Crystal & Symmetry & Case & Method & Result \\
\hline
Ni5Al3 & Cmmm, No. 65 & - & HSE & lowest optical phonon frequency at Γ (imaginary shown as negative) 123.3 cm-1 \\
Ir2PtNi & I-4m2, No. 119 & - & GGA-PBEsol & lowest optical phonon frequency at Γ (imaginary shown as negative) 142.7 cm-1 \\
Cd2ZnSSe2 & Imm2, No. 44 & - & AM05 & lowest optical phonon frequency at Γ (imaginary shown as negative) 36.54 cm-1 \\
Sr2Fe2OS2Cl2 & I4/mmm & +2% uniaxial strain along [001] & r²SCAN & lowest optical phonon frequency at Γ (imaginary shown as negative) 58.72 cm-1 \\
Cd3HgSTe3 & R3m & - & Stillinger-Weber (force field) & lowest optical phonon frequency at Γ (imaginary shown as negative) 33.89 cm-1 \\
InVO4-V & - & - & GGA-PBEsol & lowest optical phonon frequency at Γ (imaginary shown as negative) 87.92 cm-1; average ε_∞ 6.922; long-wavelength index of refraction (isotropic average) 2.631 \\
Na2MgZrSe4 & P2/m, No. 10 & under biaxial strain of -0.5% in the (010) plane & r²SCAN & lowest optical phonon frequency at Γ (imaginary shown as negative) 60.59 cm-1 \\
ZrTe & P-6m2 & +1.5% uniaxial strain along [11-20] & GGA-PBEsol & lowest optical phonon frequency at Γ (imaginary shown as negative) 207.0 cm-1 \\
Al2Ga3BP6 & Pmm2, No. 25 & - & GFN1-xTB (tight binding) & lowest optical phonon frequency at Γ (imaginary shown as negative) 62.10 cm-1 \\
antiperovskite Mn3ZnN & - & - & HSE & lowest optical phonon frequency at Γ (imaginary shown as negative) 148.5 cm-1 \\
Ba2AlBiO6 & Fm-3m & - & GGA-PBEsol & lowest optical phonon frequency at Γ (imaginary shown as negative) 80.15 cm-1 \\
Si & Ia-3, No. 206 & - & GGA-PBEsol & lowest optical phonon frequency at Γ (imaginary shown as negative) 149.4 cm-1 \\